| Formula | Space group | Theory | Result |
|---|---|---|---|
| LaSi | Cmcm | DFT (PBEsol) | unit cell volume (Z = 4) 197.8 Å³; volume per atom 24.73 Å³ |
| Cu3Ag | P-6m2 | PET-MAD-S 1.6 (machine-learned potential) | unit cell volume 52.55 Å³; number of atoms in the cell 4 |
| delta-Ni5Ga3 | - | hybrid DFT (HSE06) | cell volume V 185.0 Å³; number of atoms in the cell 16 |
| Ti2CuAl9 | P-3m1 | DFT (LDA) | unit cell volume 179.3 Å³; number of formula units Z 1 |
| RbLaHf2O6 | Amm2 | HSEsol | unit cell volume (Z = 2) 274.6 Å³; volume per atom 13.73 Å³ |
| δ-TaN | Fm-3m | DFT (r2SCAN) | unit-cell volume (Z = 4) 84.96 Å³ |
| hexagonal Y2O3 | P-3m1 | DFT (PBEsol) | conventional cell volume (Z = 1) 66.26 Å³ |
| La2PdPt3In2 | P3m1 | DFT (r2SCAN) | unit cell volume 176.6 Å³; number of formula units Z 1 |
| BaRu2SiP | I4mm | DFT (r2SCAN) | volume of the unit cell (Z = 2) 201.8 Å³ |
| InAs3O9 | P2_1/c | DFT (r2SCAN) | volume of the unit cell 853.3 Å³; number of formula units Z 4; volume per atom 16.41 Å³ |
| Pt3TeS2Se3 | Cm | rVV10 | unit cell volume 392.6 Å³; number of formula units Z 2; volume per atom 21.81 Å³ |
| ScCo2In | Fm-3m | SevenNet-l3i5 (machine-learned potential) | conventional cell volume (Z = 4) 240.6 Å³ |
| rutile VO2 | P42/mnm | DFT (PBEsol) | conventional cell volume (6 atoms) 57.84 Å³ |
| YNiGa2 | Cmcm | r2SCAN+rVV10 | cell volume (Z = 4) 271.0 Å³ |
| TaCu3Al2 | P4/mmm | optPBE-vdW | conventional cell volume (Z = 1) 83.75 Å³ |
| CsBe2BO3F2 | R32 | MACE-MPA-0 (machine-learned potential) | conventional cell volume (hexagonal axes) 392.7 Å³; number of atoms in the cell 27; volume per atom 14.55 Å³ |
| Cr2InAs3 | Pmn2_1 | r2SCAN+rVV10 | unit cell volume 724.0 Å³; number of atoms in the cell 36 |
| RbNpF6 | Fm-3m | DFT (r2SCAN) | volume of the conventional unit cell 926.4 Å³; number of atoms in the cell 32 |
| LaPdSi | P-6m2 | MACE-MPA-0 (machine-learned potential) | unit-cell volume 67.74 Å³; number of formula units Z 1 |
| AgCuAl2 | P2/m | DFT (PBE) | unit-cell volume (4 atoms) 61.40 Å³ |
| Ba2Mo2PO5 | P4/mmm | DFT (PBEsol) | unit cell volume (10 atoms) 143.5 Å³; volume per atom 14.35 Å³ |
| SrFeSi2O6 | P2_1/c | r2SCAN+U | unit-cell volume (40 atoms) 473.6 Å³ |
| bcc Fe | Im-3m | DFT (PBE) | unit cell volume 22.66 Å³; number of atoms in the cell 2 |
| In2F3 | C2/m | PET-MAD-S 1.6 (machine-learned potential) | unit-cell volume 359.3 Å³; number of atoms in the cell 20; volume per atom 17.97 Å³ |
| Ag7Zn2Ga3 | P2/m | DFT (r2SCAN) | cell volume (Z = 1) 202.7 Å³; volume per atom 16.89 Å³ |
| Cu3InO3 | C2/c | DFT (r2SCAN) | unit-cell volume 1086 Å³; number of atoms in the cell 84 |
| ordered Sc0.5Ga0.5N | Cm | DFT (LDA) | volume of the unit cell (24 atoms) 289.8 Å³ |
| Ba2Nb2O5 | I4/mmm | DFT (r2SCAN) | unit cell volume (72 atoms) 1097 Å³ |
| type-VIII clathrate Si | - | DFT (r2SCAN) | unit cell volume (46 atoms) 1018 Å³ |
| TaTiCN | R3m | rev-vdW-DF2 | volume of the conventional unit cell (hexagonal axes, 12 atoms) 124.0 Å³ |
| trirutile Ta2CrO6 | P4_2/mnm | PBE+U | unit cell volume 217.6 Å³; number of formula units Z 2 |
| Ba7Sr5Mo4N16 | P2_1 | hybrid DFT (HSE06) | unit cell volume (64 atoms) 1274 Å³ |